Task: estimate the r2SCAN result for rhombohedral AlAg2Ba (R-3m).
Answer: resistivity times mean free path, ρλ (in the basal plane) 11.32 10⁻¹⁶ Ω m² and resistivity times mean free path, ρλ (along c) 65.29 10⁻¹⁶ Ω m²

Q: What does PBEsol give for CaAuSi (P-6m2) (on the lattice of SrAuSi)?
A: The resistivity times mean free path, ρλ (in the basal plane) is 12.25 10⁻¹⁶ Ω m² and the resistivity times mean free path, ρλ (along c) is 25.12 10⁻¹⁶ Ω m².

Task: estimate the OFR2 result for body-centered cubic Li (uniaxially strained by -1.2% along [001]).
Answer: resistivity times mean free path, ρλ (in the basal plane) 9.222 10⁻¹⁶ Ω m², resistivity times mean free path, ρλ (along c) 9.241 10⁻¹⁶ Ω m², energy relative to the unstrained cell 0.010 meV/atom and uniaxial stress, positive in tension -1.104 GPa

Q: What does r2SCAN give for tetragonal AlRh (P4/mmm) (with the lattice vectors of AgAl)?
A: The resistivity times mean free path, ρλ (in the basal plane) is 10.30 10⁻¹⁶ Ω m² and the resistivity times mean free path, ρλ (along c) is 6.479 10⁻¹⁶ Ω m².